formula; symmetry; system; functional; remark; result
BiAuAgPd; F-43m, No. 216; -; DFT (r2SCAN); -; "energy above hull (E_hull) 122 meV atom⁻¹; cohesive energy per atom 3.24 eV atom⁻¹; D(EF) 0.20 per eV per atom; Sommerfeld parameter γ from the bare DOS at EF 1.92 mJ/(mol K²); mass per unit volume 13.29 g/cc; DFT+SOC formation energy -0.006 eV atom⁻¹"
Ga2Mg4Sr; Cmmm, No. 65; -; DFT (r2SCAN); -; "energy above hull (E_hull) 7 meV atom⁻¹; cohesive energy per atom 2.32 eV atom⁻¹; D(EF) 0.40 per eV per atom; Sommerfeld parameter γ from the bare DOS at EF 6.58 mJ/(mol K²); mass per unit volume 3.24 g/cc"
Co3Y2Ge(10-10); P6_3/mmc, No. 194; 4.5 Å film; PBEsol+DMFT; -; electronic specific-heat coefficient γ 63.42 mJ/(mol K²)
MoVS2Se2; C2/m, No. 12; -; PBEsol+DMFT; -; electronic specific-heat coefficient γ 10.044 mJ/(mol K²)
Zn2Ta; P6_3/mmc, No. 194; -; DFT (r2SCAN); -; "isochoric heat capacity CV at T = 50 K 19.8 J/(mol K); isochoric heat capacity CV at T = 100 K 48.0 J/(mol K); isochoric heat capacity CV at T = 200 K 66.0 J/(mol K); isochoric heat capacity CV at T = 298 K 70.5 J/(mol K); isochoric heat capacity CV at T = 600 K 73.8 J/(mol K); isochoric heat capacity CV at T = 1000 K 74.4 J/(mol K)"
In2La5; C2/c, No. 15; -; DFT (r2SCAN); -; "energy above hull (E_hull) 43 meV atom⁻¹; cohesive energy per atom 3.89 eV atom⁻¹; D(EF) 1.04 per eV per atom; Sommerfeld parameter γ from the bare DOS at EF 17.15 mJ/(mol K²); mass per unit volume 6.54 g/cc"
Ni76P14Ta10 glass; -; -; DFT (r2SCAN); a learned potential made the glass; "lattice vibrational entropy at room temperature 3.61 k_B per atom; zero-point energy 38.0 meV atom⁻¹"
AuPdNb6; Pm-3, No. 200; -; DFT (r2SCAN); -; "energy above hull (E_hull) 18 meV atom⁻¹; cohesive energy per atom 5.91 eV atom⁻¹; D(EF) 1.39 per eV per atom; Sommerfeld parameter γ from the bare DOS at EF 26.24 mJ/(mol K²); mass per unit volume 10.19 g/cc; DFT+SOC formation energy -0.162 eV atom⁻¹"
Sn2RhHf6; P-62m, No. 189; -; DFT (r2SCAN); -; "energy above hull (E_hull) 0.0 meV atom⁻¹; cohesive energy per atom 6.07 eV atom⁻¹; D(EF) 0.61 per eV per atom; Sommerfeld parameter γ from the bare DOS at EF 13.05 mJ/(mol K²); mass per unit volume 12.36 g/cc; DFT+SOC formation energy -0.501 eV atom⁻¹"
Rh6MgAs4; P-6m2, No. 187; -; DFT (r2SCAN); -; "phonon contribution to the entropy (T = 50 K) 34 J/(mol K); phonon contribution to the entropy (T = 100 K) 121 J/(mol K); phonon contribution to the entropy (T = 200 K) 268 J/(mol K); phonon contribution to the entropy (T = 298 K) 370 J/(mol K); phonon contribution to the entropy (T = 600 K) 556 J/(mol K); phonon contribution to the entropy (T = 1000 K) 694 J/(mol K)"
Cu5Ni5La2; Pmmm, No. 47; -; DFT (r2SCAN); -; "energy above hull (E_hull) 0.0 meV atom⁻¹; cohesive energy per atom 4.43 eV atom⁻¹; D(EF) 0.53 per eV per atom; Sommerfeld parameter γ from the bare DOS at EF 14.9 mJ/(mol K²); mass per unit volume 8.42 g/cc"
GaPdSrBa; R3m, No. 160; -; r²SCAN+rVV10; -; "energy above hull (E_hull) 35 meV atom⁻¹; cohesive energy per atom 3.45 eV atom⁻¹; D(EF) 0.87 per eV per atom; Sommerfeld parameter γ from the bare DOS at EF 8.24 mJ/(mol K²); mass per unit volume 4.68 g/cc"
Ba4B2ON4; Cmce, No. 64; -; DFT (r2SCAN); -; "phonon contribution to the entropy (T = 50 K) 43 J/(mol K); phonon contribution to the entropy (T = 100 K) 118 J/(mol K); phonon contribution to the entropy (T = 200 K) 234 J/(mol K); phonon contribution to the entropy (T = 298 K) 316 J/(mol K); phonon contribution to the entropy (T = 600 K) 478 J/(mol K); phonon contribution to the entropy (T = 1000 K) 609 J/(mol K)"
Ga2Pt4MgLa; R-3m, No. 166; -; DFT (r2SCAN); -; "energy above hull (E_hull) 66 meV atom⁻¹; cohesive energy per atom 5.18 eV atom⁻¹; D(EF) 0.36 per eV per atom; Sommerfeld parameter γ from the bare DOS at EF 6.88 mJ/(mol K²); mass per unit volume 12.54 g/cc; DFT+SOC formation energy -0.885 eV atom⁻¹"
brannerite V2CdO6; -; -; DFT (r2SCAN); -; "phonon contribution to the entropy (T = 50 K) 12.6 J/(mol K); phonon contribution to the entropy (T = 100 K) 45.0 J/(mol K); phonon contribution to the entropy (T = 200 K) 114.3 J/(mol K); phonon contribution to the entropy (T = 298 K) 173.7 J/(mol K); phonon contribution to the entropy (T = 600 K) 305.1 J/(mol K); phonon contribution to the entropy (T = 1000 K) 413.1 J/(mol K)"
Y2MoO5; Pnma; -; r²SCAN+U; -; "isochoric heat capacity CV at T = 50 K 14.4 J/(mol K); isochoric heat capacity CV at T = 100 K 54.4 J/(mol K); isochoric heat capacity CV at T = 200 K 121.6 J/(mol K); isochoric heat capacity CV at T = 298 K 155.2 J/(mol K); isochoric heat capacity CV at T = 600 K 186.4 J/(mol K); isochoric heat capacity CV at T = 1000 K 194.4 J/(mol K)"